compound & symmetry & functional & remark & result \\
\hline
CuGePS & R3m & r2SCAN+SOC & The undoped crystal's own electrons and holes change the coefficient by 10 μV/K or more up to 10¹⁹ per cm³ at 300 K, up to 10²⁰ at 600 K and up to 10²⁰ at 900 K, and the second set's often at heavier doping and lower temperature too. Those values, of which some even have their sign reversed, hang on the gap, and on giving electrons and holes the same relaxation time. r2SCAN usually makes a gap too narrow. HSE06 gives these bands a gap of 0.63 eV & thermopower S (undoped, a direction, 300 K) -69 μV K⁻¹; thermopower S (undoped, a direction, 600 K) -74 μV K⁻¹; thermopower S (undoped, a direction, 900 K) -84 μV K⁻¹; c-axis Seebeck coefficient α_c (undoped, T = 300 K) -123 μV K⁻¹; c-axis Seebeck coefficient α_c (undoped, T = 600 K) -99 μV K⁻¹; c-axis Seebeck coefficient α_c (undoped, T = 900 K) -85 μV K⁻¹ \\
CdIn4P4S & R3m & HSE06+SOC & - & thermopower S (undoped, a direction, 900 K) -457 μV K⁻¹; c-axis Seebeck coefficient α_c (undoped, T = 900 K) -762 μV K⁻¹ \\
GaCdSbSe & R3m & HSE06+SOC & - & S (undoped, 600 K) -284 μV K⁻¹; S (undoped, 900 K) -220 μV K⁻¹ \\
AgGe2As3 & Cc & HSE06+SOC & - & Seebeck coefficient S of the undoped material at 300 K along the principal axis of lowest conductivity 13 μV K⁻¹; Seebeck coefficient S of the undoped material at 600 K along the principal axis of lowest conductivity -4 μV K⁻¹; Seebeck coefficient S of the undoped material at 900 K along the principal axis of lowest conductivity -24 μV K⁻¹ \\
CaAgP & P-62m & HSE06+SOC & - & thermopower S (undoped, a direction, 300 K) -242 μV K⁻¹; thermopower S (undoped, a direction, 600 K) -154 μV K⁻¹; thermopower S (undoped, a direction, 900 K) -123 μV K⁻¹; c-axis Seebeck coefficient α_c (undoped, T = 300 K) 41 μV K⁻¹; c-axis Seebeck coefficient α_c (undoped, T = 600 K) 49 μV K⁻¹; c-axis Seebeck coefficient α_c (undoped, T = 900 K) 58 μV K⁻¹ \\
Au3AsS3 & R3c & r2SCAN+SOC & - & thermopower S (undoped, a direction, 900 K) -906 μV K⁻¹; c-axis Seebeck coefficient α_c (undoped, T = 900 K) -946 μV K⁻¹ \\
arsenic pentasulfide & C2/c & r2SCAN+SOC & - & undoped thermopower at 900 K with ∇T along the direction of best electrical conduction -45 μV K⁻¹; intrinsic S at T = 900 K along the principal axis with the second-largest σ -218 μV K⁻¹; Seebeck coefficient S of the undoped material at 900 K along the principal axis of lowest conductivity -279 μV K⁻¹ \\
Ba2TeSe3 & Immm & HSE06+SOC & - & S (undoped, 300 K) -3 μV K⁻¹; S (undoped, 600 K) -2 μV K⁻¹; S (undoped, 900 K) -8 μV K⁻¹ \\
ScAl2CON & R-3m & r2SCAN+SOC & The undoped crystal's own electrons and holes change the coefficient by 10 μV/K or more up to 10¹⁹ per cm³ at 600 K and up to 10²⁰ at 900 K, and the second set's often at heavier doping and lower temperature too. Those values hang on the gap, and on giving electrons and holes the same relaxation time. r2SCAN usually makes a gap too narrow. HSE06 gives these bands a gap of 1.08 eV & S (undoped, 300 K) 361 μV K⁻¹; S (undoped, 600 K) 219 μV K⁻¹; S (undoped, 900 K) 152 μV K⁻¹ \\
CdTm2Ge2 & P4/mbm & r2SCAN+SOC & The undoped crystal's own electrons and holes change the coefficient by 10 μV/K or more up to 10²¹ per cm³ at 300 K, up to 10²¹ at 600 K and up to 10²¹ at 900 K, and the second set's often at heavier doping and lower temperature too. Those values, of which some even have their sign reversed, hang on the overlap, and on giving electrons and holes the same relaxation time. r2SCAN can close a real gap. In the DFT code and without spin-orbit coupling, HSE06 gives these bands no gap & S (undoped, 300 K) 0 μV K⁻¹; S (undoped, 600 K) 3 μV K⁻¹; S (undoped, 900 K) 7 μV K⁻¹ \\
Sr4SbPO & I4mm & HSE06+SOC & - & thermopower S (undoped, a direction, 900 K) -280 μV K⁻¹; c-axis Seebeck coefficient α_c (undoped, T = 900 K) -901 μV K⁻¹ \\
AlInAg2Se4 & I-4 & r2SCAN+SOC & The undoped crystal's own electrons and holes change the coefficient by 10 μV/K or more up to 10¹⁸ per cm³ at 900 K, and the second set's often at heavier doping and lower temperature too. Those values hang on the gap, and on giving electrons and holes the same relaxation time. r2SCAN usually makes a gap too narrow. HSE06 gives these bands a gap of 1.57 eV & thermopower S (undoped, a direction, 600 K) -683 μV K⁻¹; thermopower S (undoped, a direction, 900 K) -461 μV K⁻¹; c-axis Seebeck coefficient α_c (undoped, T = 600 K) -670 μV K⁻¹; c-axis Seebeck coefficient α_c (undoped, T = 900 K) -464 μV K⁻¹ \\
Pd3Bi2Se2 & C2/m & r2SCAN+SOC & The undoped crystal's own electrons and holes change the coefficient by 10 μV/K or more up to 10²¹ per cm³ at 300 K, up to 10²¹ at 600 K and up to 10²¹ at 900 K, and the second set's often at heavier doping and lower temperature too. Those values, of which some even have their sign reversed, hang on the overlap, and on giving electrons and holes the same relaxation time. r2SCAN can close a real gap. HSE06 gives these bands no gap & Seebeck coefficient S of the undoped material at 300 K along the principal axis of lowest conductivity -3 μV K⁻¹; Seebeck coefficient S of the undoped material at 600 K along the principal axis of lowest conductivity -3 μV K⁻¹; Seebeck coefficient S of the undoped material at 900 K along the principal axis of lowest conductivity -3 μV K⁻¹ \\
WMoSe4 & Cmm2 & HSE06+SOC & - & S (undoped, 900 K) -79 μV K⁻¹ \\
molybdenum sulfide selenide & P-3m1 & HSE06+SOC & - & S (undoped, 900 K) -130 μV K⁻¹ \\
LiCaSb & Pnma & r2SCAN+SOC & The undoped crystal's own electrons and holes change the coefficient by 10 μV/K or more up to 10¹⁸ per cm³ at 900 K, and the second set's often at heavier doping and lower temperature too. Those values hang on the gap, and on giving electrons and holes the same relaxation time. r2SCAN usually makes a gap too narrow. HSE06 gives these bands a gap of 1.06 eV & thermopower S (undoped, a direction, 600 K) 542 μV K⁻¹; thermopower S (undoped, a direction, 900 K) 348 μV K⁻¹; Seebeck coefficient along b at zero doping and T = 600 K -259 μV K⁻¹; Seebeck coefficient along b at zero doping and T = 900 K -174 μV K⁻¹ \\
ordered GeSe0.75S0.25 & P-1 & HSE06+SOC & - & undoped thermopower at 900 K with ∇T along the direction of best electrical conduction -516 μV K⁻¹; intrinsic S at T = 900 K along the principal axis with the second-largest σ -447 μV K⁻¹; Seebeck coefficient S of the undoped material at 900 K along the principal axis of lowest conductivity -151 μV K⁻¹ \\
TaCu3Te3Se & R3m & r2SCAN+SOC & The undoped crystal's own electrons and holes change the coefficient by 10 μV/K or more up to 10¹⁸ per cm³ at 900 K, and the second set's often at heavier doping and lower temperature too. Those values hang on the gap, and on giving electrons and holes the same relaxation time. r2SCAN usually makes a gap too narrow. HSE06 gives these bands a gap of 1.60 eV & thermopower S (undoped, a direction, 600 K) 456 μV K⁻¹; thermopower S (undoped, a direction, 900 K) 285 μV K⁻¹; c-axis Seebeck coefficient α_c (undoped, T = 600 K) 246 μV K⁻¹; c-axis Seebeck coefficient α_c (undoped, T = 900 K) 210 μV K⁻¹ \\
MoBaON2 & C222_1 & HSE06+SOC & - & S (undoped, 900 K) -619 μV K⁻¹ \\
AuBaTeF & P4/nmm & r2SCAN+SOC & The undoped crystal's own electrons and holes change the coefficient by 10 μV/K or more up to 10¹⁸ per cm³ at 900 K, and the second set's often at heavier doping and lower temperature too. Those values hang on the gap, and on giving electrons and holes the same relaxation time. r2SCAN usually makes a gap too narrow. HSE06 gives these bands a gap of 1.33 eV & S (undoped, 600 K) -192 μV K⁻¹; S (undoped, 900 K) -133 μV K⁻¹ \\
HoAgSn & P63mc & r2SCAN+SOC & The undoped crystal's own electrons and holes change the coefficient by 10 μV/K or more up to 10²⁰ per cm³ at 300 K, up to 10²⁰ at 600 K and up to 10²¹ at 900 K, and the second set's often at heavier doping and lower temperature too. Those values, of which some even have their sign reversed, hang on the overlap, and on giving electrons and holes the same relaxation time. r2SCAN can close a real gap. In the DFT code and without spin-orbit coupling, HSE06 gives these bands no gap & thermopower S (undoped, a direction, 300 K) -13 μV K⁻¹; thermopower S (undoped, a direction, 600 K) -24 μV K⁻¹; thermopower S (undoped, a direction, 900 K) -30 μV K⁻¹; c-axis Seebeck coefficient α_c (undoped, T = 300 K) -17 μV K⁻¹; c-axis Seebeck coefficient α_c (undoped, T = 600 K) -30 μV K⁻¹; c-axis Seebeck coefficient α_c (undoped, T = 900 K) -34 μV K⁻¹ \\
Ca5P3F & P6_3/mcm & r2SCAN+SOC & - & S (undoped, 600 K) 636 μV K⁻¹; S (undoped, 900 K) 426 μV K⁻¹ \\
GaPt2Ti2Sb & I-42d & r2SCAN+SOC & The undoped crystal's own electrons and holes change the coefficient by 10 μV/K or more up to 10¹⁸ per cm³ at 600 K and up to 10¹⁹ at 900 K, and the second set's often at heavier doping and lower temperature too. Those values hang on the gap, and on giving electrons and holes the same relaxation time. HSE06 gives these bands a gap of 1.34 eV & thermopower S (undoped, a direction, 600 K) -273 μV K⁻¹; thermopower S (undoped, a direction, 900 K) -150 μV K⁻¹; c-axis Seebeck coefficient α_c (undoped, T = 600 K) 145 μV K⁻¹; c-axis Seebeck coefficient α_c (undoped, T = 900 K) 150 μV K⁻¹ \\
IrBiAs & P21/c & r2SCAN+SOC & The undoped crystal's own electrons and holes change the coefficient by 10 μV/K or more up to 10¹⁸ per cm³ at 300 K, up to 10²⁰ at 600 K and up to 10²⁰ at 900 K, and the second set's often at heavier doping and lower temperature too. Those values hang on the gap, and on giving electrons and holes the same relaxation time. r2SCAN usually makes a gap too narrow. HSE06 gives these bands a gap of 0.35 eV & S (undoped, 300 K) 64 μV K⁻¹; S (undoped, 600 K) 31 μV K⁻¹; S (undoped, 900 K) 1 μV K⁻¹ \\
Ag6CaF8 & R-3 & r2SCAN+SOC & The undoped crystal's own electrons and holes change the coefficient by 10 μV/K or more up to 10¹⁸ per cm³ at 600 K and up to 10¹⁹ at 900 K, and the second set's often at heavier doping and lower temperature too. Those values, of which some even have their sign reversed, hang on the gap, and on giving electrons and holes the same relaxation time. r2SCAN usually makes a gap too narrow. HSE06 gives these bands a gap of 2.36 eV; The holes are so heavy that they may hop rather than move in bands, which the calculation assumes & thermopower S (undoped, a direction, 600 K) -848 μV K⁻¹; thermopower S (undoped, a direction, 900 K) -574 μV K⁻¹; c-axis Seebeck coefficient α_c (undoped, T = 600 K) -857 μV K⁻¹; c-axis Seebeck coefficient α_c (undoped, T = 900 K) -579 μV K⁻¹ \\
Sn2Cd2AsP3 & C2 & r2SCAN+SOC & The undoped crystal's own electrons and holes change the coefficient by 10 μV/K or more up to 10¹⁸ per cm³ at 900 K, and the second set's often at heavier doping and lower temperature too. Those values hang on the gap, and on giving electrons and holes the same relaxation time. r2SCAN usually makes a gap too narrow. HSE06 gives these bands a gap of 0.99 eV & S (undoped, 600 K) -368 μV K⁻¹; S (undoped, 900 K) -229 μV K⁻¹ \\
palladium(II) bromide & C2/c & r2SCAN+SOC & The undoped crystal's own electrons and holes change the coefficient by 10 μV/K or more up to 10¹⁸ per cm³ at 600 K and up to 10¹⁹ at 900 K, and the second set's often at heavier doping and lower temperature too. Those values, of which some even have their sign reversed, hang on the gap, and on giving electrons and holes the same relaxation time. r2SCAN usually makes a gap too narrow. HSE06 gives these bands a gap of 1.84 eV & S (undoped, 600 K) -418 μV K⁻¹; S (undoped, 900 K) -350 μV K⁻¹ \\
Hf2Se3S3 & Pm & HSE06+SOC & - & undoped thermopower at 600 K with ∇T along the direction of best electrical conduction 430 μV K⁻¹; undoped thermopower at 900 K with ∇T along the direction of best electrical conduction 303 μV K⁻¹; intrinsic S at T = 600 K along the principal axis with the second-largest σ -779 μV K⁻¹; intrinsic S at T = 900 K along the principal axis with the second-largest σ -637 μV K⁻¹; Seebeck coefficient S of the undoped material at 600 K along the principal axis of lowest conductivity 125 μV K⁻¹; Seebeck coefficient S of the undoped material at 900 K along the principal axis of lowest conductivity 164 μV K⁻¹ \\
BiAsTeSe2 & R3m & r2SCAN+SOC & The undoped crystal's own electrons and holes change the coefficient by 10 μV/K or more up to 10¹⁸ per cm³ at 300 K, up to 10¹⁹ at 600 K and up to 10²⁰ at 900 K, and the second set's often at heavier doping and lower temperature too. Those values, of which some even have their sign reversed, hang on the gap, and on giving electrons and holes the same relaxation time. r2SCAN usually makes a gap too narrow. HSE06 gives these bands a gap of 0.24 eV & thermopower S (undoped, a direction, 300 K) -154 μV K⁻¹; thermopower S (undoped, a direction, 600 K) -87 μV K⁻¹; thermopower S (undoped, a direction, 900 K) -68 μV K⁻¹; c-axis Seebeck coefficient α_c (undoped, T = 300 K) 83 μV K⁻¹; c-axis Seebeck coefficient α_c (undoped, T = 600 K) 168 μV K⁻¹; c-axis Seebeck coefficient α_c (undoped, T = 900 K) 167 μV K⁻¹ \\
Be2SnGeAs4 & I-4 & HSE06+SOC & - & S (undoped, 900 K) 12 μV K⁻¹ \\
chalcopyrite GaSb0.5As0.5 & - & HSE06+SOC & - & thermopower S (undoped, a direction, 600 K) -583 μV K⁻¹; thermopower S (undoped, a direction, 900 K) -402 μV K⁻¹; c-axis Seebeck coefficient α_c (undoped, T = 600 K) -572 μV K⁻¹; c-axis Seebeck coefficient α_c (undoped, T = 900 K) -383 μV K⁻¹ \\
ZrBa4N4 & P-1 & r2SCAN+SOC & The undoped crystal's own electrons and holes change the coefficient by 10 μV/K or more up to 10¹⁸ per cm³ at 900 K, and the second set's often at heavier doping and lower temperature too. Those values hang on the gap, and on giving electrons and holes the same relaxation time. r2SCAN usually makes a gap too narrow & undoped thermopower at 600 K with ∇T along the direction of best electrical conduction -556 μV K⁻¹; undoped thermopower at 900 K with ∇T along the direction of best electrical conduction -687 μV K⁻¹; intrinsic S at T = 600 K along the principal axis with the second-largest σ -834 μV K⁻¹; intrinsic S at T = 900 K along the principal axis with the second-largest σ -389 μV K⁻¹; Seebeck coefficient S of the undoped material at 600 K along the principal axis of lowest conductivity 460 μV K⁻¹; Seebeck coefficient S of the undoped material at 900 K along the principal axis of lowest conductivity 99 μV K⁻¹ \\